Simulation summary

ZnInGaSe3S (P1) / r2SCAN+SOC / spin-orbit split-off energy: 0.31 eV / spin splitting ΔE_VB: 0.00 meV / valence-band spin-splitting strength α_v: 0.12 eV Å / conduction-band spin splitting: 0.00 meV / spin-splitting parameter α of the conduction band: 0.14 eV Å
RbKAgBr3 (P21/m) / r2SCAN+rVV10 shifted to the HSE06 gap / RI (long-wavelength limit): 1.71 / high-frequency dielectric constant: 2.92 / refractive index n (λ = 589 nm): 1.74 / long-wavelength Δn: 0.016 / double refraction for 589 nm light: 0.020 / ν_d: 27
Ce11O20 (P-1) / r2SCAN+U / E_f: -3.80 eV/atom
BaCuGe3 (I4mm) / PBEsol / volume per atom: 20.5 Å³ per atom
YRhAuCu (Pmmm) / optB88-vdW / DOS within ~0.2 eV of E_F: 0.141 states/eV per atom
DyFe2Co2B (Cmm2) / r²SCAN / volume per atom: 12.8 Å³ per atom
Mn2OF3 (Cmcm) / r2SCAN+U / E_f: -2.64 eV/atom
SrAg2BS4 (I-42m) / r²SCAN / density of states at the Fermi energy: 0.38 per eV per atom
MgTiIr4Zn2 (P4/mmm) / r²SCAN / ε_2 at 0.5 eV excluding the intraband (Drude) term: 43 / ε_2 at 0.75 eV excluding the intraband (Drude) term: 24 / ε_2 at 1 eV excluding the intraband (Drude) term: 17 / ε_2 at 1.25 eV excluding the intraband (Drude) term: 17 / ε_2 at 1.5 eV excluding the intraband (Drude) term: 20 / ε_2 at 2 eV excluding the intraband (Drude) term: 19
Ti2CoPt (P4/mmm) / r²SCAN / V_zz at the Ti nucleus: -0.18 ×10²¹ V/m² / EFG asymmetry parameter η at the Ti site: 0.00 / Ti quadrupolar coupling magnitude: 1.06 MHz / Ti NQR frequency ν_NQR (highest line): 0.227 MHz
CuAuF5 (C2/c), lithium-for-copper substitution, substituted fraction x = 1/4 / rVV10 (remark: doubtful) / substitution energy E_sub: -1.92 eV
Sr2Ag4GaSn3 (P-4m2) / r²SCAN / Ag 4d orbital occupancy per atom: 9.8 / barycentre of the filled part of the Ag 4d band referenced to the Fermi energy: -5.11 eV / Ga 4s orbital occupancy per atom: 1.5 / barycentre of the filled part of the Ga 4s band referenced to the Fermi energy: -5.80 eV / Ga 4p orbital occupancy per atom: 2.4 / barycentre of the filled part of the Ga 4p band referenced to the Fermi energy: -2.55 eV
AgZn2GaAl (P2_1/m) / r²SCAN / ρ × λ (worst axis): 15.3 ×10⁻¹⁶ Ω m²
BaSrAgAs (F-43m) / PET-MAD-S 1.6 (machine-learned potential) / E_f: -0.84 eV/atom
TaTeS (P21/m) / r2SCAN+rVV10 / V_zz at the Ta nucleus: -6.57 ×10²¹ V/m² / EFG asymmetry parameter η at the Ta site: 0.27 / Ta quadrupolar coupling magnitude: 503 MHz / Ta NQR frequency ν_NQR (highest line): 107 MHz / V_zz at the Te nucleus: 28.7 ×10²¹ V/m² / EFG asymmetry parameter η at the Te site: 0.44
film of CdTe(100) on AuBr(001) / r2SCAN+rVV10 / ideal work of separation: 0.19 J/m² / shortest nearest-neighbour distance across the interface: 3.42 Å / dipole potential step across the interface: 0.20 eV